{"compound": "HfTi2GeC4", "space_group": "P3m1", "method": "LDA+SOC", "calculated bandgap energy [eV]": 0.68}
{"compound": "TiNbAs", "space_group": "Pnma", "method": "r²SCAN", "density ρ [g/cc]": 7.16, "formation energy ΔEcp relative to the most competing phases [meV atom⁻¹]": -12, "cohesive energy Ec [eV per atom]": 5.47, "N(EF) [per eV per atom]": 0.49}
{"compound": "tetragonal Al₂BiLaO₆", "space_group": "#107", "method": "r²SCAN", "formation enthalpy [eV per atom]": -2.93}
{"compound": "CuAu6In", "space_group": "Amm2", "method": "r²SCAN", "ωp [eV]": 7.07, "square root of the mean-square Fermi velocity [×10⁵ m/s]": 10.9, "figure of merit ρ0λ [×10⁻¹⁶ Ω m²]": 11.1, "min. plasma freq. [eV]": 6.86, "highest plasma frequency ωp in any direction [eV]": 7.24, "resistivity × MFP along the best axis [×10⁻¹⁶ Ω m²]": 10.9}